First-principles data

r2SCAN+rVV10 run on GaGeSe [R-3m, rhombohedral], for T = 300 K finished: cubic force at classical thermal amplitudes (% of harmonic) = 16, % of heat-carrying phonon scattering from 4ph processes = 7, off-diagonal contribution to lattice thermal conductivity in percent = 0.00